Computed values

PdAl4Ge (palladium aluminum germanide) (I41/amd, no. 141); r²SCAN; permittivity at 633 nm (ε1): 17; permittivity at 633 nm (ε2): 34
intermetallic Pd4Cu3Ag (P4/mmm, no. 123); r²SCAN; permittivity at 633 nm (ε1): -7.7; permittivity at 633 nm (ε2): 18
intermetallic YAg6Al6 (Immm, no. 71); r²SCAN; permittivity at 633 nm (ε1): -3.3; permittivity at 633 nm (ε2): 26
Sc5PdPt2 (Pbam); r²SCAN; permittivity at 633 nm (ε1): -2.6; permittivity at 633 nm (ε2): 14